Computed values

formula; space group; case; functional; remark; theoretical E_g [eV]
anti-Ruddlesden-Popper Ca4Sb2O; I4/mmm; -; GW (G₀W₀@r2SCAN); -; 2.13
Zr2O; P312, #149; -; DFT-HSE06; -; 0.00
FeGaGe; Fddd; (010) surface, 4.3 Å film; HSE12s; -; 0.00
Cu5InTe4; P1, #1; -; r2SCAN+rVV10; -; 0.00
La3BO3N2; Pnma, #62; -; DFT-HSE06; -; 2.15
Pt2SiP6; P2_1/c, #14; -; DD-r2SCANH with spin-orbit coupling; -; 1.07
LaZn2Al2; I4/mmm, #139; -; DFT-r2SCAN; -; 0.00
HoRu2SiC; Cmcm, #63; -; DFT-r2SCAN; 4f levels left out; 0.00
CaRhGeN; P4/nmm, #129; -; DFT-HSE06; -; 0.00
SrAgRhH6; F-43m, #216; -; PBEsol+SOC; -; 2.38
AgHg2AlSe4; I-42m, #121; -; DFT-HSE06; -; 0.99
YGeTaO6; P312, #149; -; WC; -; 3.37
InGa3Sb3As; Pmm2; +1.5% uniaxial strain along [100]; DFT-r2SCAN; -; 0.00
Ba2Ni3O8; C2/m, #12; -; BEEF-vdW; -; 0.52
Zn2ScTi2TaO10; Pbcm; -; r2SCANh; -; 3.82
tungsten diarsenide; C2/m, #12; -; vdW-DF; -; 0.00
Mn3Al4; Immm, #71; -; DFT-r2SCAN; -; 0.00
Ca2CdSbP; Cmc21; -; DFT-HSE06; -; 1.00
LaAcTc2O10; P-4m2, #115; -; DFT-HSE06; -; 2.94
Hg2Pb3SSe4; R3m, #160; -; DFT-r2SCAN; -; 0.31
Ba2InSbO6; Fm-3m, #225; -; GW (G₀W₀@r2SCAN); -; 3.09
ReSeTe; F-43m; (110) surface, 9.0 Å film; DFT-HSE06; -; 0.00
SrPd3; R-3m, #166; -; DFT-r2SCAN; -; 0.00
MnHfV2O6; P1, #1; -; r2SCAN+U; -; 1.13